We ran PBEsol on orthorhombic intermetallic LuCoZn (space group Imma) and found that its volume of the unit cell is 183.3 Å³ and its number of atoms in the cell is 12.

We ran PBEsol on tetragonal SrMnRhP$_{2}$ (strontium manganese rhodium phosphide) (space group I-4m2) and found that its volume of the unit cell is 170.5 Å³ and its number of atoms in the cell is 10.

When rhombohedral Na$_{2}$Li$_{2}$SrP$_{2}$ (sodium lithium strontium phosphide) (space group R-3m) is calculated with LDA, the volume of the unit cell (hexagonal axes, Z = 3) is 413.7 Å³.

We ran PBE+D3(BJ) on orthorhombic silicon disulfide and found that its volume of the conventional unit cell is 283.2 Å³, its number of atoms in the cell is 12 and its volume per atom is 23.60 Å³.

We ran rigid-ion Morse (force field) on tetragonal MgAl$_{2}$TiO$_{6}$ (magnesium aluminum titanium oxide) (space group P4/mmm) and found that its cell volume V (10 atoms) is 98.08 Å³.

When triclinic Gd$_{5}$Sc$_{3}$O$_{12}$ (gadolinium scandium oxide) (space group P1) is calculated with r2SCAN, the conventional cell volume (Z = 1) is 283.8 Å³.

When hexagonal intermetallic La$_{5}$ZnPb$_{3}$ (space group P6$_{3}$/mcm) is calculated with r2SCAN+rVV10, the unit cell volume is 572.5 Å³ and the number of formula units Z is 2.

We ran r2SCAN on tetragonal MgBeSe$_{2}$ (magnesium beryllium selenide) (space group I-42d) and found that its cell volume is 341.1 Å³ and its number of formula units Z is 4.

When trigonal SrGaSiH (space group P3m1) is calculated with PBE, the volume of the conventional unit cell is 76.70 Å³ and the number of atoms in the cell is 4.

We ran optB88-vdW on trigonal Ge$_{3}$Si (space group P3m1) and found that its volume of the unit cell is 185.6 Å³, its number of formula units Z is 2 and its volume per atom is 23.20 Å³.

We ran r2SCAN on Sc2Co5Zn5 (space group Pmmm) and found that its cell volume (Z = 1) is 169.9 Å³ and its volume per atom is 14.16 Å³.

We ran EAM (force field) on rhombohedral intermetallic Ti$_{3}$Mo$_{3}$Al$_{2}$ (space group R32) and found that its conventional cell volume (hexagonal axes, Z = 3) is 412.9 Å³.